Simulation summary

Task: estimate the PET-OMAD-S (machine-learned potential) result for trigonal Ga₃SbBi₂ (space group No. 156).
Answer: cell volume 183.5 Å³, number of formula units Z 1 and volume per atom 30.58 Å³

Q: What does r2SCAN give for Au3SbS3 (space group R3c)?
A: The volume of the unit cell (hexagonal axes, 42 atoms) is 962.2 Å³.

Task: estimate the r2SCAN result for trigonal Zn₃N₂ (space group No. 164).
Answer: conventional cell volume 54.46 Å³ and number of atoms in the cell 5

Q: What does PET-OMat-S (machine-learned potential) give for MgTiRu2 (space group P4/mmm)?
A: The unit cell volume is 59.96 Å³ and the number of atoms in the cell is 4.

Q: What does r2SCAN+rVV10 give for triclinic BiTi₂O₆ (space group No. 2)?
A: The cell volume V (Z = 4) is 441.0 Å³.

Q: What does PBE give for NiAs-type PdSb?
A: The volume of the unit cell (4 atoms) is 84.56 Å³.

Q: What does r2SCAN+rVV10 give for GaMoTe2 (space group Pnnm)?
A: The cell volume is 1254 Å³ and the number of formula units Z is 12.

Task: estimate the LDA result for rhombohedral GeTe.
Answer: unit cell volume (hexagonal axes) 156.2 Å³ and number of atoms in the cell 6

Task: estimate the PET-OMat-S (machine-learned potential) result for FeCoMn2 (space group Fm-3m).
Answer: unit cell volume (Z = 4) 180.0 Å³ and volume per atom 11.25 Å³

Task: estimate the PBE result for alpha-Li₂O.
Answer: unit cell volume 99.03 Å³ and number of atoms in the cell 12

Q: What does r2SCAN give for Pb3CdTe4 (space group C2/m)?
A: The cell volume is 530.0 Å³ and the number of atoms in the cell is 16.

Q: What does r2SCAN give for rhombohedral Tl₂UOs₃O₁₂ (space group No. 166)?
A: The volume of the conventional unit cell (hexagonal axes, Z = 3) is 833.8 Å³ and the volume per atom is 15.44 Å³.

Task: estimate the PBEsol result for orthorhombic KTiF₅ (space group No. 24).
Answer: unit cell volume (28 atoms) 438.8 Å³

Q: What does r2SCAN give for rhombohedral Ti₂Ta₃Al₂C₃ (space group No. 166)?
A: The volume of the conventional unit cell (hexagonal axes) is 403.8 Å³, the number of formula units Z is 3 and the volume per atom is 13.46 Å³.

Task: estimate the PBEsol result for rhombohedral TaVMoC₂ (space group No. 160).
Answer: unit cell volume (hexagonal axes) 168.6 Å³ and number of formula units Z 3

Q: What does HSE06 give for tetragonal PdIn₂ (space group No. 140)?
A: The cell volume V (12 atoms) is 247.8 Å³.

Task: estimate the PBE+U result for orthorhombic Ti₂CO₆ (space group No. 21).
Answer: cell volume 283.8 Å³, number of formula units Z 2 and volume per atom 15.77 Å³

Task: estimate the r2SCAN+rVV10 result for KIr2As2 (space group I4/mmm).
Answer: volume of the conventional unit cell (10 atoms) 211.4 Å³

Q: What does r2SCAN give for rhombohedral Rb₃SBr (space group No. 161)?
A: The conventional cell volume (hexagonal axes) is 1382 Å³ and the number of atoms in the cell is 30.

Task: estimate the r2SCAN result for Ti2Ga (space group I4/mcm).
Answer: unit-cell volume 199.0 Å³ and number of formula units Z 4

Task: estimate the HSE06 result for tetragonal BaSrSnO₄ (space group No. 107).
Answer: unit cell volume 218.0 Å³ and number of atoms in the cell 14

Task: estimate the r2SCAN result for hexagonal Ca₃AlN₃ (space group No. 176).
Answer: volume of the unit cell 223.9 Å³, number of atoms in the cell 14 and volume per atom 15.99 Å³

Task: estimate the r2SCAN+D3(BJ) result for monoclinic HfZrO₆ (space group No. 6).
Answer: volume of the conventional unit cell 90.64 Å³, number of formula units Z 1 and volume per atom 11.33 Å³

Task: estimate the PET-OMat-S+D3(BJ) (machine-learned potential) result for 18H-SiC.
Answer: unit cell volume 369.7 Å³ and number of atoms in the cell 36

Task: estimate the MACE-MPA-0+D3(BJ) (machine-learned potential) result for trigonal Zr₅S₉Se (space group No. 156).
Answer: unit-cell volume 335.3 Å³, number of formula units Z 1 and volume per atom 22.35 Å³

Task: estimate the PET-OMat-S (machine-learned potential) result for orthorhombic Ti₄Cu₅Ag (space group No. 65).
Answer: unit cell volume (Z = 2) 291.8 Å³ and volume per atom 14.59 Å³

Q: What does r2SCAN+D3(BJ) give for NbZnGa (space group P63/mmc)?
A: The unit-cell volume (Z = 2) is 91.39 Å³.

Task: estimate the optB88-vdW result for hexagonal ReSSe (space group No. 186).
Answer: unit cell volume 115.3 Å³ and number of formula units Z 2

Task: estimate the r2SCAN+rVV10 result for CdGe2O5 (space group P-1).
Answer: cell volume V 177.4 Å³ and number of formula units Z 2

Task: estimate the revPBE result for rhombohedral Rb₂BiPb₃ (space group No. 166).
Answer: unit cell volume (hexagonal axes, 18 atoms) 724.5 Å³

Task: estimate the Stillinger-Weber (force field) result for rhombohedral Zn₂SSe (space group No. 160).
Answer: cell volume (hexagonal axes) 257.1 Å³ and number of formula units Z 3

Task: estimate the HSE06 result for tetragonal Sr₃Al₂O₆ (space group No. 139).
Answer: cell volume V 282.7 Å³ and number of formula units Z 2